Simulation summary

Q: What does DFT (PBE) give for BaSrTe2 in Fm-3m?
A: The total spin moment is 0.00 μB per formula unit.

Task: estimate the r2SCAN+rVV10 result for InMgF3 in Pm-3m.
Answer: total spin moment 0.00 μB per formula unit

Q: What does DFT (r2SCAN) give for RuMoGe in F-43m?
A: The total spin moment is 0.00 μB per formula unit.

Task: estimate the WC result for CuCo2Li3O6 in C2/m (remark: another spin order may be lower).
Answer: total spin moment 1.89 μB per formula unit

Q: What does TASK give for Pu2O2S in P-3m1 (remark: other calculations of this phase find no net moment)?
A: The total spin moment is 10.0 μB per formula unit.

Task: estimate the DFT (r2SCAN) result for NiFeSi in P6_3/mmc.
Answer: total spin moment 0.00 μB per formula unit

Task: estimate the DFT (r2SCAN) result for BaMg2Si2O7 in Cmcm.
Answer: total spin moment 0.00 μB per formula unit

Q: What does DFT (r2SCAN) give for ScCo4Ge6 in R-3m?
A: The total spin moment is 0.00 μB per formula unit.

Task: estimate the revPBE+D3 result for Heusler GaMnRu2 in Fm-3m (remark: in its own antiferromagnetic order).
Answer: total spin moment 0.00 μB per formula unit

Q: What does DFT (r2SCAN) give for CoBa2O3 in P4/nmm?
A: The total spin moment is 0.00 μB per formula unit.

Q: What does r2SCAN+rVV10 give for YSe2F in C2?
A: The total spin moment is 0.00 μB per formula unit.

Task: estimate the DFT (r2SCAN) result for CrUBa2O6 in Fm-3m (remark: other calculations of this phase find no net moment).
Answer: total spin moment 4.0 μB per formula unit

Task: estimate the DFT (r2SCAN) result for GeSi2O6 in C2.
Answer: total spin moment 0.00 μB per formula unit

Task: estimate the r2SCAN+rVV10 result for HoPbLiSe3 in Pnma (remark: 4f moments left out).
Answer: total spin moment 0.00 μB per formula unit

Task: estimate the DFT (r2SCAN) result for Ca2BaH5F in P4/nmm.
Answer: total spin moment 0.00 μB per formula unit

Q: What does DFT (r2SCAN) give for BeNiW2Si2 in Cmcm?
A: The total spin moment is 0.00 μB per formula unit.

Q: What does DFT (PBEsol) give for CuRh5Fe4 in P4/mmm?
A: The total spin moment is 17.53 μB per formula unit.

Q: What does DFT (r2SCAN) give for Sn2LiAs3 in Cmc2_1?
A: The total spin moment is 0.00 μB per formula unit.

Q: What does hybrid DFT (HSE06) give for L21 SnPd2Mn?
A: The total spin moment is 4.53 μB per formula unit.

Q: What does DFT (PBEsol) give for FeMnNi2 in P4/mmm?
A: The total spin moment is 5.27 μB per formula unit.

Task: estimate the DFT (r2SCAN) result for AlCoBa2O5 in Imma.
Answer: total spin moment 0.00 μB per formula unit

Q: What does DFT-LDA give for CaFe2Si2 in I4/mmm (remark: other calculations of this phase find no net moment)?
A: The total spin moment is 2.67 μB per formula unit.

Q: What does DFT (r2SCAN) give for Ni6Li2O7 in Fm-3m?
A: The total spin moment is 0.00 μB per formula unit.

Q: What does DFT (PBEsol) give for Zn7Ti6 in R-3m (remark: other calculations of this phase find no net moment)?
A: The total spin moment is 2.85 μB per formula unit.